Calculated properties

Q: What does TPSS give for hexagonal ScTlS$_2$ in P6$_3$/mmc, no. 194?
A: The volume of the unit cell (8 atoms) is 185.1 Å³ and the volume per atom is 23.14 Å³.

Q: What does TPSS give for tetragonal Sr$_2$TiRuO$_6$ in P4/mmm, no. 123?
A: The unit cell volume is 121.6 Å³ and the number of atoms in the cell is 10.

Task: estimate the DFT-r2SCAN result for cubic barium hexaboride (BaB$_6$) in Pm$\bar{3}$m, no. 221.
Answer: cell volume V (Z = 1) 77.75 Å³

Q: What does SevenNet-0 (machine-learned potential) give for rhombohedral La$_2$InGaO$_6$ in R$\bar{3}$, no. 148?
A: The volume of the conventional unit cell (hexagonal axes) is 399.2 Å³ and the number of formula units Z is 3.